Calculated properties

| Formula | Space group | Functional | Result |
|---|---|---|---|
| Sn5Zn2O7 | #12 | r²SCAN | conventional cell volume 458.1 Å³; number of formula units Z 2 |
| CsYMgTe3 | #63 | PBE | conventional cell volume 937.7 Å³; number of formula units Z 4 |
| Sm3FeSi2 | #62 | PBE | conventional cell volume 554.4 Å³; number of atoms in the cell 24 |
| LaRu3SiB | P-6m2 | r²SCAN | conventional cell volume (6 atoms) 90.84 Å³ |
| Lu2ZnGe2 | #71 | PBEsol | conventional cell volume (10 atoms) 193.4 Å³; volume per atom 19.34 Å³ |
| Mg3HfCo8 | #160 | r²SCAN | conventional cell volume (hexagonal axes) 480.2 Å³; number of formula units Z 3 |
| germanium monosulfide | #160 | vdW-DF-C09 | conventional cell volume (hexagonal axes, 6 atoms) 120.0 Å³ |
| K6Au4BrCl | #139 | r²SCAN | conventional cell volume 719.8 Å³; number of formula units Z 2 |
| Ta8V3CrIr4 | #221 | r²SCAN | conventional cell volume 250.8 Å³; number of atoms in the cell 16 |
| Au2SiSe3 | #9 | PBEsol | conventional cell volume 551.6 Å³; number of atoms in the cell 24; volume per atom 22.98 Å³ |
| FeCoPt | #63 | MACE-MPA-0 (machine-learned potential) | conventional cell volume (12 atoms) 157.0 Å³ |
| Bi2NiRhO6 | #14 | r2SCAN+U | conventional cell volume (Z = 2) 241.2 Å³; volume per atom 12.06 Å³ |
| ScBiO3 | #161 | PBE | conventional cell volume (hexagonal axes) 423.5 Å³; number of formula units Z 6; volume per atom 14.12 Å³ |
| TiCu3 | #221 | optB88-vdW | conventional cell volume (Z = 1) 53.17 Å³ |
| FeCo3Ni3 | #107 | SevenNet-0 (machine-learned potential) | conventional cell volume 152.9 Å³; number of atoms in the cell 14 |
| wurtzite-derived Mg2SbN3 | Cmc21 | r²SCAN | conventional cell volume 324.0 Å³; number of formula units Z 4 |